Calculated properties

With a thermal average over PBEsol's bands (fitted to HSE06's), we obtain for Y2TeSe2 in Immm an electron conductivity effective mass (HSE06) of 0.384 mₑ.